DFT results

When Cu3SiSe4 [I-42m] is calculated with linear response in r2SCAN, the electron-phonon interaction constant λ is 0.29.